DFT results

| formula | symmetry | functional | result | measured |
|---|---|---|---|---|
| hexagonal BaTcO3 | - | r²SCAN shifted to the HSE06 gap | refractive index at 589 nm (across c) 2.64; refractive index at 589 nm (along c) 2.85 | - |
| F2 Fr3 I1 | Immm, no. 71 | r²SCAN+rVV10 shifted to the HSE06 gap | refractive index at 589 nm (along a) 1.71; refractive index at 589 nm (along b) 1.71; refractive index at 589 nm (along c) 1.69 | - |
| Cl2 Cr1 F1 Ga1 | P4/mmm, no. 123 | r²SCAN+U shifted to the HSE06 gap | refractive index at 589 nm (across c) 2.20; refractive index at 589 nm (along c) 2.01 | - |
| Cl6 Na1 Pb1 Tl1 | P-31c, no. 163 | r²SCAN+rVV10 shifted to the HSE06 gap | refractive index at 589 nm (across c) 2.02; refractive index at 589 nm (along c) 1.98 | - |
| Ca3 Hf2 N6 Zr1 | C2/m, no. 12 | r²SCAN shifted to the HSE06 gap | refractive index at 589 nm (perpendicular to the ab plane) 3.04; refractive index at 589 nm (along a) 3.22; refractive index at 589 nm (along b) 3.22 | - |
| Cl9 K3 Rh2 | P63/mmc, no. 194 | r²SCAN+rVV10 shifted to the HSE06 gap | refractive index at 589 nm (across c) 1.96; refractive index at 589 nm (along c) 2.01 | - |
| Br6 Ga2 U1 | P21/c, no. 14 | r²SCAN+U shifted to the HSE06 gap | refractive index at 589 nm (along b) 2.06; refractive index at 589 nm (at 16° from c) 2.08; refractive index at 589 nm (at 15° from a) 2.11 | - |
| HfCl4 | P2/c | r²SCAN+rVV10 shifted to the HSE06 gap | refractive index at 589 nm (at 35° from a) 1.88; refractive index at 589 nm (along b) 1.90; refractive index at 589 nm (at 54° from c) 1.96 | - |
| Ca1 F8 Li2 Ru1 | Cmmm, no. 65 | r²SCAN shifted to the HSE06 gap | refractive index at 589 nm (along a) 1.51; refractive index at 589 nm (along b) 1.62; refractive index at 589 nm (along c) 1.55 | - |
| Mn1 Nb1 O3 | P-1, no. 2 | r²SCAN+U shifted to the HSE06 gap | refractive index at 589 nm (at 55° from c) 2.38; refractive index at 589 nm (at 22° from a) 2.83; refractive index at 589 nm (at 30° from b) 3.06 | - |
| Gd1 Si1 Te3 | R-3, no. 148 | r²SCAN+rVV10 shifted to the HSE06 gap | refractive index at 589 nm (across c) 3.64; refractive index at 589 nm (along c) 3.09 | - |
| Rb2YGaSi4O12 | C2/c | r²SCAN shifted to the HSE06 gap | refractive index at 589 nm (at 21° from a) 1.58; refractive index at 589 nm (along b) 1.59; refractive index at 589 nm (at 54° from c) 1.59 | - |
| RbBiS2 | R-3m | r²SCAN shifted to the HSE06 gap + spin-orbit coupling | refractive index at 589 nm (across c) 3.75; refractive index at 589 nm (along c) 3.07 | - |
| Bi1 Cu2 O4 | I41/a, no. 88 | r²SCAN shifted to the HSE06 gap | refractive index at 589 nm (across c) 3.23; refractive index at 589 nm (along c) 3.87 | - |
| Ag1 La1 O1 Se1 | P4/nmm, no. 129 | r²SCAN shifted to the HSE06 gap | refractive index at 589 nm (across c) 2.80; refractive index at 589 nm (along c) 2.77 | - |
| Cr1 O4 Sr2 | P21/m, no. 11 | r²SCAN+U shifted to the HSE06 gap | refractive index at 589 nm (nearly perpendicular to the ab plane) 1.88; refractive index at 589 nm (along b) 1.90; refractive index at 589 nm (at 3° from a) 2.02 | - |
| Cu1 Gd1 Pb1 S3 | Cmcm, no. 63 | r²SCAN shifted to the HSE06 gap | refractive index at 589 nm (along a) 3.24; refractive index at 589 nm (along b) 3.06; refractive index at 589 nm (along c) 3.04 | - |
| Ca3GdSb3 | Cc | r²SCAN+rVV10 shifted to the HSE06 gap | refractive index at 589 nm (nearly perpendicular to the ab plane) 3.91; refractive index at 589 nm (at 9° from a) 4.07; refractive index at 589 nm (along b) 4.25 | - |
| Sc2 Se3 | R-3c, no. 167 | r²SCAN shifted to the HSE06 gap | refractive index at 589 nm (across c) 3.27; refractive index at 589 nm (along c) 3.46 | - |
| Co3 Ni1 O8 | R-3m, no. 166 | r²SCAN+U+rVV10 shifted to the HSE06 gap | refractive index at 589 nm (across c) 3.63; refractive index at 589 nm (along c) 2.71 | - |
| At1 Li1 O6 Sr2 | C2/m, no. 12 | r²SCAN shifted to the HSE06 gap | refractive index at 589 nm (at 50° from c) 2.02; refractive index at 589 nm (along b) 2.03; refractive index at 589 nm (at 14° from a) 2.05 | - |
| Cr1 Cu1 Fe1 O4 | P4122, no. 91 | r²SCAN+U shifted to the HSE06 gap | refractive index at 589 nm (across c) 3.01; refractive index at 589 nm (along c) 3.16 | - |
| As2 Ba1 Ca2 | P-3m1, no. 164 | r²SCAN+rVV10 shifted to the HSE06 gap | refractive index at 589 nm (across c) 3.00; refractive index at 589 nm (along c) 2.94 | - |
| Ag6 Cu1 F8 | C2/m, no. 12 | r²SCAN shifted to the HSE06 gap | refractive index at 589 nm (along b) 1.87; refractive index at 589 nm (at 13° from a) 1.89; refractive index at 589 nm (at 16° from c) 1.91 | - |
| Tl4CdI6 | P4/mnc | r²SCAN shifted to the HSE06 gap + spin-orbit coupling | refractive index at 589 nm (across c) 2.82; refractive index at 589 nm (along c) 2.85 | - |
| K2 Se4 Tb1 Y1 | P2/m, no. 10 | r²SCAN+rVV10 shifted to the HSE06 gap | refractive index at 589 nm (perpendicular to the ab plane) 2.31; refractive index at 589 nm (along a) 2.47; refractive index at 589 nm (along b) 2.47 | - |
| CsNaPbS2 | C2/m | r²SCAN+rVV10 shifted to the HSE06 gap | refractive index at 589 nm (at 36° from a) 2.23; refractive index at 589 nm (at 40° from c) 2.40; refractive index at 589 nm (along b) 2.45 | - |
| F4 Fe1 Sn1 | C2/c, no. 15 | r²SCAN+U shifted to the HSE06 gap | refractive index at 589 nm (perpendicular to the bc plane) 1.78; refractive index at 589 nm (along b) 1.82; refractive index at 589 nm (along c) 2.05 | - |
| Br3 Cu1 Rb2 | Pnma, no. 62 | r²SCAN+rVV10 shifted to the HSE06 gap | refractive index at 589 nm (along a) 1.77; refractive index at 589 nm (along b) 1.80; refractive index at 589 nm (along c) 1.76 | - |
| MnFeSiO4 | Pnma | r²SCAN+U shifted to the HSE06 gap | refractive index at 589 nm (along a) 1.82; refractive index at 589 nm (along b) 1.85; refractive index at 589 nm (along c) 1.84 | refractive index 1.8 (olivine, at 589 nm, least principal value) |
| Ca1 Mg2 Mn1 S4 | I4/mmm, no. 139 | r²SCAN shifted to the HSE06 gap | refractive index at 589 nm (across c) 2.40; refractive index at 589 nm (along c) 2.36 | - |
| Cl2 F4 Se1 Tl2 | I4/mmm, no. 139 | r²SCAN shifted to the HSE06 gap | refractive index at 589 nm (across c) 1.97; refractive index at 589 nm (along c) 2.43 | - |